Calculated properties

orthorhombic LaNi6Ga6 (Immm) / DFT-r2SCAN / Re εr at 633 nm wavelength: -4.9 / imaginary dielectric function ε2(633 nm): 16
tetragonal CoPt4Ni3 (I4/mmm) / EAM (force field) / Voigt–Reuss–Hill shear modulus: 58.71 GPa / aggregate Young's modulus Y (VRH): 161.7 GPa / elastic stiffness constant C11: 279.4 GPa / elastic stiffness constant C12: 188.1 GPa / elastic stiffness constant C13: 198.8 GPa / elastic stiffness constant C33: 242.2 GPa
tetragonal Ca3LaSi8 (P-4m2) / DFT-r2SCAN / second-order elastic constant C11: 110 GPa / second-order elastic constant C12: 40.0 GPa / second-order elastic constant C13: 39.2 GPa / second-order elastic constant C33: 195 GPa / second-order elastic constant C44: 48.4 GPa / second-order elastic constant C66: 36.9 GPa
ZnCoTi(PO4)3 (R3c) / DFT-HSE06 / max. abs. magnetic moment per Co atom (within atomic spheres): 3.13 μB
tetragonal NbMoRh6 (P4/mmm) / DFT-r2SCAN / reflectance at 450 nm: 70 % / reflectance at 550 nm: 71 % / reflectance at 633 nm: 68 % / reflectance at 650 nm: 67 %
orthorhombic PdS2 (Pbca) / DFT-r2SCAN / formation energy: -0.34 eV per atom [lab value: formation enthalpy = -19.4 kcal/mol (298 K)]
Hf2N2O (C2/m), (100) surface, 11.1 Å film / DFT-PBEsol / specific surface energy: 1.77 J/m²
monoclinic Rb2BaThSe4 (P2/m) / r2SCAN+rVV10 / energy offset between the first and second valence bands: 0.08 eV
Dy2OS2 (Pnma), F on S's site, site 4c at 0.4 0.25 0.01, in the growth that favours it most / r2SCAN with HSE06 band edges (remark: further charges may be stable) / formation energy with the Fermi level at midgap: 0.00 eV
BaCeBr6 (Cc) / r2SCAN+rVV10 / effective hole mass along the ab-plane normal: 3.1 m_e / mh* (∥ b): 13 m_e / a-axis hole mass mh,a: 25 m_e
cubic Nb3Mo5 (Im-3m), neutral antisite Mo on the Nb sublattice (Mo(Nb)), supercell size: 32 atoms, chemical potential limit: Nb-rich / DFT-PBEsol / formation enthalpy: 0.40 eV
monoclinic BaSr4N2Te2 (C2/m) / DFT-PBEsol (remark: doubtful) / low-frequency dielectric constant: 20.6
stannite Cu2CdGeTe4, Cu vacancy defect (Vac(Cu)) / DD-RSH-CAM / (0/-) defect level above the top of the valence band: 0.04 eV / (0/-) defect level below the bottom of the conduction band: 0.77 eV
nickel-tungsten-iron amorphous alloy (71 at.% Ni, 20 at.% W and 9 at.% Fe) / DFT-r2SCAN (remark: a learned potential made the glass) / mass per unit volume: 11.740 g cm⁻³ / mean coordination: 12.27 / average bond distance: 2.546 Å / formation energy: 0.134 eV per atom
orthorhombic La6PtAu5 (Immm) / DFT-r2SCAN / average net Bader charge per La atom: 1.49 e / average net Bader charge per Pt atom: -1.82 e / average net Bader charge per Au atom: -1.43 e
cubic KSrP (F-43m) / DFT (LDA) (remark: doubtful) / reciprocal of the direction-averaged inverse hole effective mass: 1.247 m_e
Fe4Ni5 (I4/mmm) / DFT-r2SCAN / average volume per atom: 11.1 Å3/atom
Ca4BiAsO (I4/mmm), random solid solution / r2SCAN+rVV10 / mixing energy per atom (ΔE_mix): 12.0 meV/atom / interaction parameter of mixing Ω_mix: 0.168 eV per shared site / crystal density: 4.50 g cm⁻³ / departure of the cell volume from Vegard's law (positive if larger): 0.4 %
monoclinic C6H9GaF3NO (P21/c) / r2SCAN+D3(BJ) / crystal density: 1.970 g cm⁻³ / mean nearest-neighbour distance: 1.225 Å / unit-cell edge length a: 7.709 Å / lattice angle β of the conventional cell: 91.45 degrees / ⟨d⟩ from the Ga site to its 4 NNs: 1.838 Å
tetragonal LaSc2ZrO (P4/mmm) / DFT-r2SCAN / principal EFG component Vzz at the O site: -0.13 ×10²¹ V/m² / O-site field-gradient asymmetry parameter: 0.00 / O quadrupolar coupling magnitude: 0.083 MHz / highest NQR transition frequency for O: 0.025 MHz
tetragonal HfTaNbC3 (I4mm) / SevenNet-l3i5 (machine-learned potential) / average volume per atom: 11.8 Å3/atom
rhombohedral Ni3Sn2 (R-3m) / DFT-HSE06 (remark: doubtful: it includes the strain energy of another functional's geometry) / formation energy: -0.24 eV per atom [lab value: Ni3Sn2 (phase not stated): formation enthalpy = -156 kJ/mol, or -0.324 eV/atom (298 K)]
trigonal LiBaFeF6 (P312) / r2SCAN+U / paramagnetic Curie temperature θp: -1.3 K
MgIn2SnBr6 (R3) / r2SCAN+rVV10 / energy offset between the first and second valence bands: 0.02 eV
triclinic lanthanum dimolybdate (P1) / DFT-r2SCAN / low-frequency dielectric constant: 22.4
cubic LiY2Os (Fm-3m), 189Os Mössbauer spectrum / DFT-r2SCAN / Os isomer shift relative to a ¹⁸⁹Ir source: -1.61 mm/s / quadrupolar coupling constant at the Os nucleus: 0.00 mm/s
rhombohedral TaSiCSn (R3m) / DFT-r2SCAN / formation energy: 0.72 eV per atom
L21 SmCu2In / DFT-r2SCAN / plasma frequency: 4.73 eV / root mean square (RMS) electron velocity on the Fermi surface: 7.06 ×10⁵ m/s / product of electrical resistivity ρ and carrier mean free path λ: 16.1 ×10⁻¹⁶ Ω m²
monoclinic Ge2Te3 (C2/m) / DFT-HSE06 / computed bandgap energy: 1.15 eV
trigonal NiAs2O6 (P-31m) / DFT-HSE06 / highest zone-centre vibrational wavenumber from HSE06, excluding the LO shift: 769 1/cm / HSE06 IIR of the most intense line: 2809 km/mol per formula unit / total IR intensity per unit volume (HSE06): 69.88 km/mol per Å³ / fraction of the total IR intensity in the strongest line (HSE06): 46 % / wavenumber of the most intense infrared band calculated with HSE06: 574 1/cm
tetragonal Na2UF8 (I4/mmm) / DFT-r2SCAN / mean atoms-in-molecules (AIM) basin volume for Na: 8.2 Å³ / mean atoms-in-molecules (AIM) basin volume for U: 13.3 Å³ / mean atoms-in-molecules (AIM) basin volume for F: 15.2 Å³
rhombohedral Ga2Se2Te (R3m) / optB88-vdW / mean density of states in a window of roughly ±0.2 eV centred on EF: 0.331 states/eV per atom